Crystal  System  Functional  Migration barrier (in all three dimensions) [eV]
fluorite-type CaF2  V_Ca-mediated Ga_Ca diffusion, -1 charge state  r2SCAN meta-GGA  1.66